Calculated properties

| Compound | Symmetry | System | Functional | Remark | Result |
|---|---|---|---|---|---|
| P213 CoSi(110) on Pm-3m Ni3Si(110) | - | - | r²SCAN+rVV10 | - | work of separation 4.58 J/m²; shortest distance across 2.23 Å; contact potential 0.538 eV |
| Ni5In | Cmmm, no. 65 | NSP calculation | PBEsol | - | lattice constant a 3.630 Å; lattice constant b 10.69 Å; lattice constant c 3.628 Å; density 9.629 g/cm³; mean distance to the nearest neighbour 2.467 Å |
| SrTi4(AsO4)6 | R-3 | - | r2SCAN | - | rms displacement along one axis at 0 K (Sr) 0.055 Å; rms displacement along one axis at 0 K (Ti) 0.040 Å; rms displacement along one axis at 0 K (As) 0.036 Å; rms displacement along one axis at 0 K (O) 0.062 Å |
| ZrNi2P2 | I4/mmm, no. 139 | under biaxial strain of -1% in the (100) plane | HSE06 | - | lowest optical phonon at the zone centre (negative if imaginary) 157.6 cm⁻¹ |
| YBiCu2O2Se2 | P4mm, no. 99 | - | r2SCAN | - | bulk over shear modulus 2.36; longitudinal sound speed 4.26 km/s; transverse sound speed 2.22 km/s; mean sound speed 2.48 km/s; Debye temperature 288 K; minimum lattice thermal conductivity 0.74 W/(m K) |
| Cs3Y2(NH2)9 | R-3c | (11-20) surface, ending in 2 H over 2 H and 2 Cs, from the bulk band edges | HSE06 | - | surface ionization energy 4.39 eV |
| CrAsS4 | C2/m | started as C2/m (form 2) | TASK | - | net magnetic moment 0.44 μB/atom |
| SrYZn2Ga2 | P-3m1, no. 164 | - | optB88-vdW | doubtful: it includes the strain energy of another functional's geometry | formation energy -0.54 eV/atom |
| C15H16N5O3 | P-1, no. 2 | - | r²SCAN+rVV10 | - | calculated least direct gap 1.28 eV |
| Tb4SiBr6 | Pbam, no. 55 | - | r²SCAN+rVV10 | - | colour CIELAB (L*) 62; colour CIELAB (a*) -11; colour CIELAB (b*) 9; colour CIELAB (C*) 14 |
| VAu2N | Pm, no. 6 | - | r2SCAN | - | density 14.56 g/cm³; energy above competing phases 54 meV/atom; cohesive energy 4.70 eV/atom; states at Fermi level 0.22 per eV per atom |
| MgAg2Cu (110) surface | Fm-3m, no. 225 | 6.7 Å slab | MACE-MPA-0 (machine-learned potential) | - | surface energy 0.82 J/m2 |